Calculated properties

LaTaO4 in Cmmm
functional: MACE-MPA-0 (machine-learned potential)
unit cell volume (Z = 2): 179.9 Å³

LaScRu2O6 in R3
functional: DFT-PBE
unit cell volume (hexagonal axes, 30 atoms): 367.0 Å³

Ir3ZnGa2 in P4/mmm
functional: MACE-MPA-0 (machine-learned potential)
unit cell volume (Z = 1): 84.37 Å³

HgZn5Se6 in P3m1
functional: DFT-PBEsol
unit cell volume (Z = 1): 280.3 Å³

ordered Mg0.8Zn0.2Se in P21
functional: DFT-r2SCAN
unit cell volume (20 atoms): 511.6 Å³

CoPtNi6 in P4/mmm
functional: DFT-PBE
unit cell volume: 92.50 Å³
number of formula units Z: 1

CsCl-type ZrRu
functional: MS2
unit cell volume: 34.34 Å³
number of atoms in the cell: 2
volume per atom: 17.17 Å³

Cr5Ga2C3 in R-3m
functional: PET-OMat-S (machine-learned potential)
unit cell volume (hexagonal axes): 320.6 Å³
number of formula units Z: 3

W4CoRhAl6 in P-3m1
functional: DFT-r2SCAN
unit cell volume (12 atoms): 166.9 Å³

IrAlSi6 in R-3
functional: HSEsol
unit cell volume (hexagonal axes, Z = 3): 381.1 Å³

beta-K2SO4-type barium orthosilicate
functional: revTPSS
unit cell volume (Z = 4): 445.8 Å³
volume per atom: 15.92 Å³

BaSr3Ti2O8 in P4mm
functional: DFT-HSE06
unit cell volume (14 atoms): 195.2 Å³

HgSbAs in C2/m
functional: rev-vdW-DF2
unit cell volume: 326.6 Å³
number of atoms in the cell: 12

rock-salt TaC in Fm-3m
functional: AM05
unit cell volume (Z = 4): 87.22 Å³
volume per atom: 10.90 Å³

LaTa5N4 in P21/m
functional: DFT-r2SCAN
unit cell volume: 273.6 Å³
number of atoms in the cell: 20

ScB5P6 in Amm2
functional: PBE+D3(BJ)
unit cell volume: 372.7 Å³
number of atoms in the cell: 24
volume per atom: 15.53 Å³

Li3CuCl4 in I4/mmm
functional: r2SCAN+rVV10
unit cell volume: 260.8 Å³
number of formula units Z: 2

Zn2P in Fm-3m
functional: DFT-r2SCAN
unit cell volume: 205.7 Å³
number of formula units Z: 4
volume per atom: 17.14 Å³

zinc-blende gallium nitride
functional: RPBE+D4
unit cell volume: 89.94 Å³
number of formula units Z: 4

ZnCoTe2O6 in P21/c
functional: DFT-HSE06
unit cell volume: 243.9 Å³
number of atoms in the cell: 20
volume per atom: 12.19 Å³

Ba2CoNi3Si4 in P-4m2
functional: DFT-PBEsol
unit cell volume (10 atoms): 184.8 Å³

Pb3Si3N8 in P-6
functional: PET-OMAD-S (machine-learned potential)
unit cell volume (14 atoms): 190.8 Å³
volume per atom: 13.63 Å³

Ge3I4Br2 in Fdd2
functional: r2SCAN+rVV10
unit cell volume: 2455 Å³
number of atoms in the cell: 72

HfNbC2 in R-3m
functional: DFT-r2SCAN
unit cell volume (hexagonal axes): 141.8 Å³
number of formula units Z: 3
volume per atom: 11.81 Å³

LiSiB6 in R-3m
functional: DFT-r2SCAN
unit cell volume (hexagonal axes, 48 atoms): 416.2 Å³
volume per atom: 8.670 Å³

MgCd2ZnTe4 in P3m1
functional: DFT-PBEsol
unit cell volume: 258.0 Å³
number of formula units Z: 1

AgAuIn2Bi2 in F222
functional: MS0
unit cell volume (Z = 4): 576.3 Å³
volume per atom: 24.01 Å³

ZrCo6Ge3Si3 in P-6m2
functional: SevenNet-0 (machine-learned potential)
unit cell volume: 166.3 Å³
number of atoms in the cell: 13

ZnCoF4 in Cmmm
functional: PBEsol+U
unit cell volume: 134.6 Å³
number of formula units Z: 2

V2WAl in P42/mmc
functional: PET-OMat-S (machine-learned potential)
unit cell volume (8 atoms): 116.4 Å³

Sr2CoO4 in I4/mmm
functional: DFT-r2SCAN
unit cell volume: 177.5 Å³
number of atoms in the cell: 14
volume per atom: 12.68 Å³

C12H16B2CaO6 in P-1
functional: r2SCAN+rVV10
unit cell volume (74 atoms): 666.7 Å³